First-principles data

| Formula | Space group | Case | Method | Remark | Result |
|---|---|---|---|---|---|
| InHI | Immm | - | DFT (PBEsol) | doubtful | min. optical phonon freq. at Γ (imag. as negative) 25.59 cm^-1 |
| amorphous HfO₂ with a crystalline Cu₃W overlayer, with 4.5 O/nm² at the interface | - | - | DFT (r2SCAN) | a learned potential made the glass; this method failed its lab check | effective gate work function φ_m,eff 4.699 eV |
| Zr2VCo2Cu | P-1 | - | DFT (r2SCAN) | - | density 7.926 g/cm^3; mean nearest-neighbour distance 2.550 angstrom |
| YW₂Si₂C | P4/mmm | - | SevenNet-l3i5 (machine-learned potential) | - | VRH shear modulus G 61.84 GPa; Hill Young's modulus E_H 165.7 GPa; C11 340.9 GPa; C12 113.8 GPa; C13 118.8 GPa; C33 206.9 GPa |
| (001) TiNb₂Ru₆Al₃ surface | Immm | 6.5 Å film | DFT (PBEsol) | - | electron work function 4.64 eV |
| Sr₂Ag₃Sn₆ | P-62m | - | DFT (r2SCAN) | - | bandwidth of hyperbolic dispersion 0.00 eV; mean ε2 over 800–2500 nm (interband only, no Drude term) 46 |
| Fe₂BC₃ | Fmm2 | - | DFT (r2SCAN) | doubtful; without LO-TO splitting | highest-frequency Γ mode without LO–TO splitting 1266 cm^-1 |
| CdClF | P4/nmm | - | r2SCAN+D4 | - | V/N 16.7 A^3/atom |
| MnRe₂O₈ | P-3m1 | +1.5% biaxial strain in the (0001) plane | PBEsol+SOC | not the ground state | net spin moment 0.45 μB/atom |
| In₂Te₅ | C2/m | p-type carriers | r2SCAN + SOC | The undoped crystal's own electrons and holes change the coefficient by 10 μV/K or more up to 10¹⁹ per cm³ at 900 K, and the second set's often at heavier doping and lower temperature too. Those values hang on the gap, and on giving electrons and holes the same relaxation time. r2SCAN usually makes a gap too narrow | maximum PF/τ at room temperature 14 ×10¹⁰ W/(m K² s); maximum PF/τ at 600 K 31 ×10¹⁰ W/(m K² s); maximum PF/τ at 900 K 45 ×10¹⁰ W/(m K² s) |
| (100) triclinic CaGe₂O₅ surface | - | terminated by O over Ca, from the bulk band edges | hybrid DFT (HSE06) | - | conduction band minimum below the vacuum level 3.93 eV |
| C₄H₁₀N₄S₂ | P-1 | at 4 GPa | rVV10 | - | V/N 8.4 A^3/atom |
| bulk Janus 3R-MoSeS | - | p-type carriers | HSE06 + SOC | - | largest ratio of power factor to scattering time at 600 K with a thermopower of at least 100 μV/K in magnitude 10 ×10¹⁰ W/(m K² s); largest ratio of power factor to scattering time at 900 K with a thermopower of at least 100 μV/K in magnitude 21 ×10¹⁰ W/(m K² s) |
| Ba₄La₂Cu₆O₁₃ | Fmmm | neutral missing lanthanum atom (VLa), La-rich | DFT (r2SCAN) | - | ΔE_f 11.29 eV |
| CoScTe | F-43m | - | DFT (r2SCAN) | without LO-TO splitting | highest-frequency Γ mode without LO–TO splitting 252 cm^-1 |
| Rh7Si | Fm-3m | - | DFT (r2SCAN) | - | V/N 13.5 A^3/atom |